Simulation summary

Formula  Functional  Remark  Result  expt.
fluorite-type NiSi₂ (111)/α-Mg₃Sb₂ (0001) interface  r2SCAN+rVV10  this method failed a lab check: work of separation  separation work 1.30 J m⁻²  -
hexagonal InGaO₃ (112̄0)/half-Heusler NbFeSb (110) interface  r2SCAN+rVV10  -  separation work 2.31 J m⁻²; minimum atom–atom distance between film and substrate 1.97 Å; interfacial dipole shift -0.08 eV  -
Pnna GeAsSe(001) on P-421m BaS3(001)  r2SCAN+rVV10  -  separation work 0.192 J m⁻²; minimum atom–atom distance between film and substrate 3.36 Å; interfacial dipole shift 0.00694 eV  -
cubic RbF (100)/monoclinic La₂Si₂O₇ (001) interface  r2SCAN+rVV10  -  separation work 0.630 J m⁻²; minimum atom–atom distance between film and substrate 2.29 Å; interfacial dipole shift -0.878 eV  -
hexagonal MoTe₂ (0001)/cubic BeSe (111)A interface  r2SCAN+rVV10  -  separation work 0.40 J m⁻²; minimum atom–atom distance between film and substrate 2.85 Å; interfacial dipole shift -0.66 eV  -
cuprite Cu₂O (111)/hexagonal MoTe₂ (0001) interface  r2SCAN+rVV10  -  separation work 0.692 J m⁻²; minimum atom–atom distance between film and substrate 2.58 Å; interfacial dipole shift 0.556 eV  -
cubic SrO (100)/tetragonal Cu₂ZnGeS₄ (001) interface  r2SCAN+rVV10  -  separation work 0.960 J m⁻²; minimum atom–atom distance between film and substrate 1.94 Å; interfacial dipole shift -1.84 eV  -
fcc Cu (111)/monoclinic Ga₂O₃ (100) interface  r2SCAN+rVV10  this method failed a lab check: work of separation  separation work 0.818 J m⁻²  -
TaN (101̄0) [P6̄m2]/monoclinic As₂Te₃ (100) interface  r2SCAN+rVV10  this method failed a lab check: work of separation  separation work 0.272 J m⁻²  -
V(110) on MgO(110) (rock salt structure)  r2SCAN+rVV10  this method failed a lab check: a work of adhesion's change between two substrates  ideal work of separation (W_sep) 3.02 J m⁻²; adhesion work (no more than twice the surface energy of the metal) 3.02 J m⁻²; equilibrium contact angle 88 °  -
RuAl (110) on TiN (110) (rock salt structure)  r2SCAN+rVV10  -  ideal work of separation (W_sep) 3.64 J m⁻²; adhesion work (no more than twice the surface energy of the metal) 3.64 J m⁻²; equilibrium contact angle 70 °; equilibrium interface separation deq 2.15 Å  -
Pb (001) on MgO (001) (rock salt structure)  r2SCAN+rVV10  this method failed a lab check: a work of adhesion's change between two substrates  ideal work of separation (W_sep) 0.37 J m⁻²; adhesion work (no more than twice the surface energy of the metal) 0.37 J m⁻²; equilibrium contact angle 102 °  Pb on MgO: work of adhesion = 0.57 J/m² ((100) face, solid metal particles, ultrahigh vacuum, adsorption calorimetry)
cubic AlSb (110)/cubic InAs (110) interface  r2SCAN+rVV10  -  separation work 1.52 J m⁻²; minimum atom–atom distance between film and substrate 2.45 Å; interfacial dipole shift 0.0537 eV  -
orthorhombic Rb₂P₃ (111)/rhombohedral GeTe (112̄0) interface  r2SCAN+rVV10  -  separation work 0.46 J m⁻²; minimum atom–atom distance between film and substrate 2.57 Å; interfacial dipole shift -2.09 eV  -
P-3m1 SrMg2As2(10-11) on F-43m BN(110)  r2SCAN+rVV10  -  separation work 0.64 J m⁻²; minimum atom–atom distance between film and substrate 2.14 Å; interfacial dipole shift -0.67 eV  -
P63mc GaN(10-10) on P-3m1 SrZn2As2(10-11)  r2SCAN+rVV10  -  separation work 1.03 J m⁻²; minimum atom–atom distance between film and substrate 1.98 Å; interfacial dipole shift 0.59 eV  -